Calculated properties

Within r2SCAN, Sc6NiRu2 (Fmmm) is found to have a resistivity times mean free path along worst axis of 79.6 ×10⁻¹⁶ Ω m² and a spin polarisation of current of 55 %.
Sc4Ag3 (I4/mmm, tetragonal) was studied in r2SCAN, where its resistivity times mean free path along worst axis equals 47.3 ×10⁻¹⁶ Ω m² and its spin polarisation of current equals -19 %.
Within r2SCAN, Mg4Pt5In (P4/mmm, tetragonal) is found to have a resistivity times mean free path along worst axis of 14.5 ×10⁻¹⁶ Ω m².
Within r2SCAN, ZrTi2AgC (P4/mmm, tetragonal) is found to have a resistivity times mean free path along worst axis of 18.3 ×10⁻¹⁶ Ω m².
Ca2LaPt9 (R-3m, rhombohedral) was studied in r2SCAN, where its resistivity times mean free path along worst axis equals 27.3 ×10⁻¹⁶ Ω m².
PdTi4S8 (R-3m, rhombohedral) was studied in r2SCAN, where its resistivity times mean free path along worst axis equals 68.5 ×10⁻¹⁶ Ω m².
Within r2SCAN, CaNbIr (P4/nmm, tetragonal) is found to have a resistivity times mean free path along worst axis of 63.2 ×10⁻¹⁶ Ω m².
Pd5AgAu6 (Cmmm, orthorhombic) was studied in r2SCAN, where its resistivity times mean free path along worst axis equals 17.6 ×10⁻¹⁶ Ω m².
Pd5CuP (P4/mmm, tetragonal) was studied in r2SCAN, where its resistivity times mean free path along worst axis equals 12.2 ×10⁻¹⁶ Ω m².
Within r2SCAN, SmNiP (P63/mmc, hexagonal) is found to have a resistivity times mean free path along worst axis of 32.2 ×10⁻¹⁶ Ω m².
Within r2SCAN, La6Ir3Ag (P21/m, monoclinic) is found to have a resistivity times mean free path along worst axis of 51.6 ×10⁻¹⁶ Ω m².
Within r2SCAN, HoWC2 (Pnma, orthorhombic) is found to have a resistivity times mean free path along worst axis of 32.0 ×10⁻¹⁶ Ω m².
ZrZnSi (Pnma, orthorhombic) was studied in r2SCAN, where its resistivity times mean free path along worst axis equals 46.9 ×10⁻¹⁶ Ω m².
Within r2SCAN, SrIr6In12 (R-3m, rhombohedral) is found to have a resistivity times mean free path along worst axis of 26.5 ×10⁻¹⁶ Ω m².
Ni3Pd2Pt3 (Pmmm, orthorhombic) was studied in r2SCAN, where its resistivity times mean free path along worst axis equals 8.45 ×10⁻¹⁶ Ω m² and its spin polarisation of current equals 21 %.
Within r2SCAN, CaPd2Al (P63/mmc, hexagonal) is found to have a resistivity times mean free path along worst axis of 14.9 ×10⁻¹⁶ Ω m².